rMS-RPBEl run on Sr₂Ag₈ZnHg [#187] finished: cell volume V = 263.5 Å³, number of formula units Z = 1
optPBE-vdW run on Ti2ZnSn [I-4m2] finished: unit cell volume (8 atoms) = 142.8 Å³, volume per atom = 17.84 Å³
r2SCAN meta-GGA run on Y₆IrSe₅ [#12] finished: unit-cell volume (Z = 2) = 593.3 Å³
r2SCAN meta-GGA run on GdFe₄Zn₂Al₆ [#71] finished: unit-cell volume = 382.5 Å³, number of formula units Z = 2
PET-OMat-S (machine-learned potential) run on Co3Zn [R-3m] finished: volume of the unit cell (hexagonal axes, Z = 3) = 138.5 Å³
r2SCAN meta-GGA run on TmPtGe [#62] finished: cell volume V = 224.4 Å³, number of atoms in the cell = 12
r2SCAN+rVV10 run on Mn2Sc2Se5 [C2/m] finished: unit cell volume (72 atoms) = 1580 Å³
PET-OMAD-S (machine-learned potential) run on NaYS2 [R-3m] finished: volume of the conventional unit cell (hexagonal axes) = 265.1 Å³, number of formula units Z = 3, volume per atom = 22.09 Å³